According to r2SCAN+U, Mn2AlO4 (space group Pnma) has a nearest-neighbour bond length d(Al–O) of 1.71 Å and a nearest-neighbour bond length d(Mn–O) of 1.95 Å.

According to r2SCAN, Ba2Ir5B4 (space group Fmmm) has a B quadrupolar coupling constant CQ (absolute value) of 0.648 MHz and a highest B NQR frequency of 0.342 MHz.

According to r2SCAN, ScTaRuRh (space group F-43m) has a D(EF) with spin-orbit interaction of 0.76 per eV per atom and a cohesive energy per atom with spin-orbit coupling (SOC) of 6.37 eV/atom.

According to r2SCAN, Sr2IrO3 (space group Immm) has a visible light transmission (VLT) through a 10 nm film of 78 %, a spectral width of the hyperbolic regime of 2.35 eV and an average interband contribution to Im(ε) in the 800–2500 nm range of 0.58.

At the HSE06 level, WMnFeAl (space group F-43m) (+2% biaxial strain in the (001) plane) shows a lowest zone-center optical phonon frequency (negative if imaginary) of 166.2 cm⁻¹.

At the HSE06 level, an interstitial H atom (H_i) in defect chalcopyrite zinc gallium selenide shows a charge-state transition level (+/-) referenced to the VBM of 1.99 eV and a charge-state transition level (+/-) under the CBM of 0.53 eV.

According to r2SCAN+rVV10, Cu3SF (space group P31c) has an E_f of -0.62 eV/atom.

At the r2SCAN level, Ir7Sn4B3 (space group P63/m) (remark: metallic, and in good metals electrons carry most of the heat) shows a ratio of bulk to shear moduli (K/G) of 2.54, a longitudinal acoustic velocity of 4.75 km/s, a shear sound velocity of 2.41 km/s, a Debye velocity of 2.71 km/s, a Debye temperature θD of 326 K and a minimum lattice thermal conductivity κ_min of 0.87 W/m·K.

According to r2SCAN, BaGeO3 (space group P212121) has a centroid of the Ba-projected phonon DOS of 93 cm⁻¹, a centroid of the Ge-projected phonon DOS of 291 cm⁻¹ and a centroid of the O-projected phonon DOS of 424 cm⁻¹.

According to r2SCAN+rVV10, Hg2Br3F (space group C2/m) has an energy above the convex hull of 31 meV atom⁻¹, an E_coh per atom of 1.93 eV/atom, a theoretical density of 6.18 g/cm3 and an E_form (SOC) of -0.782 eV/atom.

At the HSE06 with spin-orbit coupling where it matters, at 300 K level, AgMgBeAlTe4 (space group Pc) (carriers: holes) shows a m*_DOS,h (HSE06) of 0.58 m_e.

At the r2SCAN level, interstitial H at the ScSi(010)/Si(001) interface (sheet concentration of 1.69×10¹⁴ atoms/cm²) (remark: an idealized interface; this method failed its lab check) shows an interfacial segregation energy (Si bulk reference) of -1.90 eV, an impurity segregation energy (interface minus bulk ScSi) of 0.08 eV and a partition energy ΔE_part (ScSi − Si) of -1.98 eV.